## Dy2SnS5 (Pbam, #55)
DFT-r2SCAN results
mean net atomic charge of Dy from Bader analysis: 1.97 e
mean net atomic charge of Sn from Bader analysis: 1.71 e
mean net atomic charge of S from Bader analysis: -1.13 e

## RuBr2F6 (P-1, #2)
r2SCAN+rVV10 results
formation energy relative to the convex hull: 0.0 meV atom⁻¹
cohesive energy Ec: 3.14 eV/atom
mass per unit volume: 4.21 g/cm^3

## Sr2TiO(PO4)2 (Cc, #9), O vacancy defect, at (0.0, 0.21, 0.0), Wyckoff 4a
r2SCAN with HSE06 band edges results
remark: further charges may be stable
unpaired electron number in the q = +2 state: 0.00
unpaired electron number in the q = +1 state: 1

## Ca2MoO5 (C2, #5), at a temperature of 300 K
DFT-r2SCAN results
lattice thermal conductivity κL of an individual 100 nm crystallite along the a axis: 4.2 W/m·K
intragrain lattice thermal conductivity along b for a grain size of 100 nm: 2.8 W/m·K
phonon thermal conductivity in the c direction inside one 100 nm grain: 4.4 W/m·K

## Li4Au2InSn (R3m, #160)
DFT-r2SCAN results
633 nm reflectivity contrast between light polarizations: 2 points

## LiZrRuSb (F-43m, #216)
DFT-r2SCAN results
E_f: -0.7 eV/atom

## MnCo3B4 (Pm, #6)
DFT-r2SCAN results
E_f: -0.3 eV/atom

## hafnium-oxygen glass (33.3 at.% Hf and 66.7 at.% O), Zn interstitial defect, site-to-site average
DFT-HSE06 results
remark: this method failed its lab check; a learned potential made the glass
effective correlation energy U for charge state +1: -1.06 eV

## Al6BAs7 (R3m, #160), neutral As vacancy defect (site 4 of 7), 56-atom supercell, referenced to the pure elements
r2SCAN+D4 results
remark: doubtful: it includes the strain energy of another functional's geometry
formation energy: 4.4 eV

## Y3AgN (Imma, #74)
DFT-r2SCAN results
K0: 90 GPa

## GaPSe2S2 (P1, #1)
r2SCAN and r2SCAN+rVV10 results
remark: signs depend on the cell's orientation
r32 Pockels coefficient: 0.74 pm/V
r21 Pockels coefficient: 0.56 pm/V
r43 Pockels coefficient: 0.39 pm/V
r33 Pockels coefficient: 0.32 pm/V
r22 Pockels coefficient: -0.20 pm/V
r62 Pockels coefficient: -0.14 pm/V

## FeSi4P4 (P1, #1)
DFT-r2SCAN results
r2SCAN-calculated ε_inf: 14.65

## columbite titanium(IV) oxide, Al at the Ti position, at the defect's most favorable μ limit
r2SCAN with HSE06 band edges results
defect formation energy of the +1 charge state for EF at the valence band edge: 1.37 eV
defect formation energy of the 0 charge state for EF at the valence band edge: 1.77 eV
defect formation energy of the -1 charge state for EF at the valence band edge: 2.46 eV

## CaSbF5 (C2/c)
DFT-r2SCAN results
V/N: 18 Å3/atom

## Li8Sb2Po (Immm)
DFT-r2SCAN results
5s orbital population per Sb atom (occupied states): 1.6
normalized first moment of the occupied Sb 5s projected density of states about the VBM: -8.57 eV
5p orbital population per Sb atom (occupied states): 4.9
normalized first moment of the occupied Sb 5p projected density of states about the VBM: -1.62 eV
6p orbital population per Po atom (occupied states): 5.2
normalized first moment of the occupied Po 6p projected density of states about the VBM: -2.74 eV

## NbZnCd2 (P4/mmm, #123)
PET-OMat-S (machine-learned potential) results
second-order elastic constant C44: 72.38 GPa
ω_max(Γ) of the simulation cell: 197.5 cm⁻¹
Poisson's ratio (Voigt–Reuss–Hill average): 0.266
longitudinal sound speed in the polycrystalline material: 4.457 km s⁻¹
transverse sound velocity vt of the polycrystalline aggregate: 2.517 km s⁻¹
Debye temperature from elastic constants: 314.4 K

## AgCuCdSiSe4 (I-4, #82), [110] axis strained uniaxially by +1.2%
DFT-r2SCAN results
lowest q = 0 optical phonon frequency ν_opt (minus sign if imaginary): 34.35 cm⁻¹

## CrTi5(PO4)6 (P1)
r2SCAN+U results
formation energy relative to the convex hull: 46 meV atom⁻¹
mass per unit volume: 3.25 g/cm^3

## Ru(0001) on Li3PO4(010) (lithiophosphate structure)
r2SCAN+rVV10 with HSE06 band edges results
n-type SBH: 4.00 eV

## BaHfN2 (P4/nmm, #129), C at the N position, at (0.75, 0.25, 0), Wyckoff 2a
DFT-HSE06 results
ε(0/-1) − Ev: 0.49 eV
Ec − ε(0/-1): 1.79 eV

## TiGeO4 (Cmmm, #65), at a temperature of 300 K
DFT-r2SCAN results
lattice thermal conductivity κL of an individual 100 nm crystallite along the a axis: 8.3 W/m·K
intragrain lattice thermal conductivity along b for a grain size of 100 nm: 11 W/m·K
phonon thermal conductivity in the c direction inside one 100 nm grain: 19 W/m·K

## Ag2HgAuI6 (P1, #1)
r2SCAN+rVV10 results
4d orbital population per Ag atom (occupied states): 9.9
normalized first moment of the occupied Ag 4d projected density of states about the VBM: -3.29 eV
5d orbital population per Hg atom (occupied states): 10
normalized first moment of the occupied Hg 5d projected density of states about the VBM: -7.10 eV
5d orbital population per Au atom (occupied states): 9.5
normalized first moment of the occupied Au 5d projected density of states about the VBM: -3.83 eV

## NaHf2N3 (P-3m1, #164)
r2SCAN+D3(BJ)-ATM results
mean high-frequency relative permittivity: 6.777
mean long-wavelength refractive index: 2.603
birefringence Δn (ne − no): -0.687

## MgIn (I41/amd, #141)
DFT-r2SCAN results
real relative permittivity (n² − k²) at 633 nm: -39
imaginary part of the dielectric function at 633 nm: 27